First-principles data

Crystal, Symmetry, Method, Result
BiAg2AsS4, Imma, r2SCAN meta-GGA, C11 107 GPa; C12 56.6 GPa; C13 55.3 GPa; C22 96.0 GPa; C23 66.6 GPa; C33 102 GPa
Ca6Se5, C2/m, r²SCAN+rVV10, phonon cut-off frequency ν_max 256 cm⁻¹; mean phonon frequency 151 cm⁻¹; Debye temp. (from avg. phonon frequency) 290 K; largest gap in the vibrational density of states (VDOS) 0 cm⁻¹; ZPE 28.2 meV per atom; specific heat capacity at constant volume c_V (T = 298 K) 0.411 J/g·K
Ag2SrGeSe4, I222, r²SCAN+rVV10 shifted to the HSE06 gap, index of refraction along a at a wavelength of 589 nm 3.11; RI at 589 nm (along b) 3.11; refractive index n_c at 589 nm 2.77
Mg2SeS, P-4m2, r2SCAN meta-GGA, C11 87.3 GPa; C12 29.3 GPa; C13 47.4 GPa; C33 68.0 GPa; C44 28.4 GPa; C66 11.0 GPa